Simulation summary

Sc2TiO5 (scandium titanium oxide) (Cmc21, No. 36) was studied in r2SCAN, for one domain at 0 K, where its unsigned longitudinal piezoelectric modulus d in the c direction equals 0.0 pC/N. NaCuMgSiS4 (Pc) was studied in r2SCAN, for one domain at 0 K, where its unsigned longitudinal piezoelectric modulus d in the c direction equals 11.0 pC/N. half-Heusler ScPdSb (F-43m, No. 216) was studied in r2SCAN, for one domain at 0 K, where its unsigned longitudinal piezoelectric modulus d in the c direction equals 0.0 pC/N.